{"formula": "AsLa4SbSe2", "sg": "P2/m", "xc": "r2SCAN+rVV10", "CIE 1976 lightness": 60, "CIE a*": -5, "CIELAB b*": -1, "C*ab": 5}
{"formula": "ClGdO", "sg": "P4/nmm", "xc": "r2SCAN+rVV10", "rigidity modulus [GPa]": 43, "Young's modulus [GPa]": 112}
{"formula": "Gd2O9W2", "sg": "P21/c", "case": "600 K", "xc": "DFT (r2SCAN)", "percentage ratio of third-order to harmonic forces under classical thermal sampling": 19, "4ph percentage of the scattering rate of heat-carrying modes": 8, "coherences' conductivity κC as a percentage of total lattice thermal conductivity": 44}
{"formula": "Al5Se8", "sg": "F-43m", "xc": "DFT (r2SCAN)", "CIE 1976 lightness": 48, "CIE a*": -2, "CIELAB b*": -7, "C*ab": 8}
{"formula": "Br4Cs2Se", "sg": "I4/mmm", "xc": "r2SCAN+rVV10", "specific heat capacity at constant volume cV (T = 298 K) [J/(g K)]": 0.258}
{"formula": "CuSbTe2", "sg": "R-3m", "xc": "DFT (PBEsol)", "theoretical energy band gap [eV]": 0.43}
{"formula": "HfIr5Ta4", "sg": "P4/mmm", "xc": "DFT (r2SCAN)", "partial DOS of Hf 5d states at EF per eV and Hf atom": 0.74, "partial DOS of Ta 5d states at EF per eV and Ta atom": 0.91, "partial DOS of Ir 5d states at EF per eV and Ir atom": 0.37}
{"formula": "Ba2RuCdN", "sg": "P4/mmm", "case": "on the lattice of Ba2RuZnN", "xc": "DFT (r2SCAN)", "elastic constant C33 [GPa]": 273.1, "elastic constant C44 [GPa]": 24.66, "Poisson's ratio νH in the Hill approximation": 0.303, "longitudinal wave velocity of the polycrystalline aggregate [km/s]": 4.017, "polycrystalline transverse sound velocity [km/s]": 2.138, "ΘD (elastic) [K]": 242.5}
{"formula": "Ni2SbSc", "sg": "P63/mmc", "xc": "PBEsol+DMFT", "largest screened d-shell local moment in the paramagnetic phase [μ_B]": 0.066, "max. instantaneous d moment [μ_B]": 0.968, "quasiparticle mass renormalisation": 1.233}
{"formula": "BaGeS2", "sg": "P21/c", "case": "holes", "xc": "r2SCAN + SOC", "Seebeck coefficient at 900 K and a carrier concentration of 1e+18 cm⁻³ [uV/K]": 704, "Seebeck coefficient at 900 K and a carrier concentration of 1e+19 cm⁻³ [uV/K]": 506, "Seebeck coefficient at 900 K and a carrier concentration of 1e+20 cm⁻³ [uV/K]": 310, "Seebeck coefficient at 900 K and a carrier concentration of 1e+21 cm⁻³ [uV/K]": 133}
{"formula": "InNi4", "sg": "I4/m", "xc": "DFT (r2SCAN)", "rigidity modulus [GPa]": 60.4, "Young's modulus [GPa]": 162, "Poisson's ratio": 0.34, "theoretical density [g/cm^3]": 9.47, "inverse volume compressibility [GPa]": 170, "universal anisotropic index": 1.3}
{"formula": "PdTe2", "sg": "Cmc21", "xc": "r2SCAN+rVV10", "stiffness matrix element C44 [GPa]": 5.7, "stiffness matrix element C55 [GPa]": 5.9, "stiffness matrix element C66 [GPa]": 26.1}
{"formula": "BBr4Cs", "sg": "Cmcm", "xc": "r2SCAN+rVV10", "EFG Vzz (Cs) [×10²¹ V/m²]": 2.47, "asymmetry parameter η of the Cs EFG tensor": 0.61, "Cs NQCC (absolute value) [MHz]": 0.205, "highest Cs NQR frequency [MHz]": 0.042, "EFG Vzz (B) [×10²¹ V/m²]": -0.008, "asymmetry parameter η of the B EFG tensor": 0.80}
{"formula": "InRh2Si", "sg": "Pmmn", "xc": "DFT (r2SCAN)", "unscreened Drude plasma energy [eV]": 4.70, "smallest principal value of unscreened ħω_p [eV]": 3.59, "energy of the lowest plasmon mode [eV]": 17.76, "−ε′/ε″ (633 nm)": 0.07, "fraction of incident sunlight absorbed by an opaque specimen [%]": 43, "fraction of daylight transmitted by a 10-nm-thick film [%]": 33}
{"formula": "PdV2AsTe", "sg": "P21/m", "xc": "DFT (r2SCAN)", "theoretical energy band gap [eV]": 0.00}
{"formula": "Rh4ScSi2", "sg": "Pnma", "case": "(001) face, same orientation, cut at a different position", "xc": "DFT (r2SCAN)", "surface energy γ [J/m²]": 2.04}
{"formula": "OSc4Zr", "sg": "C2/c", "case": "(301) face, terminated by OSc4Zr over OSc4Zr", "xc": "DFT (r2SCAN)", "displacement of surface scandium atoms away from the middle of the slab [Å]": -0.01, "displacement of surface zirconium atoms away from the middle of the slab [Å]": -0.23, "displacement of surface oxygen atoms away from the middle of the slab [Å]": -0.21}
{"formula": "B2Ru5SbSc2", "sg": "P4/mbm", "xc": "DFT (r2SCAN)", "average Bader volume of Sc [Å^3]": 10.0, "average Bader volume of Ru [Å^3]": 16.9, "average Bader volume of B [Å^3]": 7.9, "average Bader volume of Sb [Å^3]": 16.8}
{"formula": "CSe2", "sg": "P42/mnm", "xc": "optPBE-vdW", "remark": "doubtful", "electron effective mass [m_e]": 1.16}
{"formula": "CsO4TaTl2", "sg": "Imm2", "xc": "DFT (r2SCAN)", "E above hull [meV per atom]": 48, "atomization energy per atom [eV/atom]": 5.01, "theoretical density [g/cm^3]": 6.85, "formation energy with SOC [eV/atom]": -1.956}
{"formula": "ilmenite-type GeO3Zn", "sg": "R-3", "xc": "DFT (r2SCAN)", "vibrational contribution to the free energy at 50 K [meV per atom]": 72, "vibrational contribution to the free energy at 100 K [meV per atom]": 71, "vibrational contribution to the free energy at 200 K [meV per atom]": 63, "vibrational contribution to the free energy at 298 K [meV per atom]": 49, "vibrational contribution to the free energy at 600 K [meV per atom]": -30, "vibrational contribution to the free energy at 1000 K [meV per atom]": -189}
{"formula": "CaS2", "sg": "I4/mcm", "case": "constrained to the BaS2 lattice", "xc": "DD-PBE0", "theoretical Eg^dir [eV]": 3.014}
{"formula": "Ca5Ge3O11", "sg": "P-1", "case": "Ga substituting for Ge (site 2 of 3), 1 in 6", "xc": "DFT (r2SCAN)", "theoretical maximum bandgap in the neighbourhood of the Fermi energy [eV]": 3.216, "theoretical E_gap (HOMO-LUMO) [eV]": 0.725}
{"formula": "Ga2TeSe", "sg": "R-3m", "case": "+3% shear strain between [11-20] and [1-100]", "xc": "DFT (r2SCAN)", "electronic DOS in a window of about ±0.2 eV centered on the Fermi energy [states/eV per atom]": 0.405, "mean carrier speed at the Fermi energy [10⁵ m/s]": 9.307, "strain energy [meV per atom]": 1.903, "shear stress σs [GPa]": 0.790}
{"formula": "C24H38N4NiO4P2S4", "sg": "P-1", "xc": "r2SCAN+rVV10", "number of 3p electrons per sulfur atom in filled states": 4.6, "mean energy of the filled sulfur 3p states measured from the valence band edge [eV]": -2.26}
{"formula": "MgSnSe2", "sg": "R-3m", "case": "at 2 GPa", "xc": "DFT (r2SCAN)", "lowest zone-center optical phonon frequency (negative if imaginary) [cm⁻¹]": 53.30}
{"formula": "VIrGe", "sg": "F-43m", "case": "(311) surface, ending in V over Ge", "xc": "DFT (r2SCAN)", "electron work function [eV]": 4.22}
{"formula": "Ba3InRuIrO9", "sg": "P63mc", "xc": "DFT (r2SCAN)", "rms displacement of Ba along c at 298 K [Å]": 0.091, "√⟨u_⊥c²⟩ of Ba at 298 K [Å]": 0.083, "rms displacement of In along c at 298 K [Å]": 0.059, "√⟨u_⊥c²⟩ of In at 298 K [Å]": 0.059, "rms displacement of Ru along c at 298 K [Å]": 0.057, "√⟨u_⊥c²⟩ of Ru at 298 K [Å]": 0.058}
{"formula": "GeRu2", "sg": "Pnma", "case": "99Ru Mössbauer spectrum", "xc": "DFT (r2SCAN)", "mean isomer shift δ with respect to metallic ruthenium [mm/s]": -0.45}
{"formula": "Tl3InSn3S8", "sg": "R-3m", "xc": "r2SCAN+rVV10", "ΔEf [eV/atom]": -0.52}
{"formula": "glassy 87TiO2-9.3SiO2-3.6Nb2O5 (mol%)", "xc": "r2SCAN+rVV10", "remark": "a learned potential made the glass", "mass per unit volume [g/cm^3]": 3.91}
{"formula": "AlB3Ba3O9", "sg": "R-3", "xc": "DFT (r2SCAN)", "average Bader volume of Ba [Å^3]": 22.9, "average Bader volume of Al [Å^3]": 3.3, "average Bader volume of B [Å^3]": 1.5, "average Bader volume of O [Å^3]": 14.4}